EuHgBr2 [R-3m] was studied in r2SCAN+rVV10, where its magnetisation μ0M equals 0.55 T.

Within r2SCAN+rVV10, Tl2BaSnTe4 [I-42d, tetragonal] is found to have a magnetic moment per atom of 0.00 Bohr magnetons per atom.

Sc6Co2Cu [Immm, orthorhombic] was studied in r²SCAN, where its atomic volume equals 19.0 Å^3/atom.

Within optPBE-vdW, TiNbCo4 [P4122, tetragonal] is found to have a near-Fermi-level density of states (DOS, window half-width ≈ 0.4 eV) of 1.573 states/eV per atom, a spin polarization ratio near the Fermi energy of -11.07 % and a maximum local spin moment of 0.450 μB.